Calculated properties

Calculations on cubic V3Sb(111) on trigonal Nd2O2S(0001) with r²SCAN+rVV10 with HSE06 band edges (remark: this method failed a lab check: a barrier's change between two metals on one substrate; 4f levels left out) yield an n-SBH of 0.92 eV and a p-SBH of 2.97 eV. With r²SCAN with HSE06 band edges, we obtain for the interface between NiP and 3C-SiC(110) (remark: this method failed its lab check) an n-SBH of 0.35 eV and a p-SBH of 1.87 eV. Calculations on Ni(001) deposited on AlN(10−10) with r²SCAN+rVV10 with HSE06 band edges yield an n-SBH of 3.19 eV. Calculations on the interface between ScB2 and AlGaAs2(001) with r²SCAN with HSE06 band edges (remark: this method failed its lab check) yield an n-SBH of 0.68 eV and a p-SBH of 1.06 eV. Calculations on single-layer h-BN in contact with Ti(10-11) with r²SCAN+rVV10 with HSE06 band edges yield an n-SBH of 1.97 eV and a p-SBH of 3.65 eV. Calculations on cubic Cu(110) on orthorhombic Ge2ON2(110) with r²SCAN+rVV10 with HSE06 band edges (remark: this method failed a lab check: a barrier's change between two metals on one substrate) yield an n-SBH of 2.03 eV and a p-SBH of 2.43 eV. With r²SCAN+rVV10 with HSE06 band edges, we obtain for Cr(110) on BN(110) (zinc blende structure) an n-SBH of 2.85 eV. Calculations on the interface between Hf4CuSi4 and InGaP2(001) with r²SCAN with HSE06 band edges (remark: this method failed its lab check) yield an n-SBH of 0.55 eV and a p-SBH of 1.19 eV.